Within PBEsol+DMFT, Ta2V [I4/mmm] is found to have a γ of 12.651 mJ/(mol K²).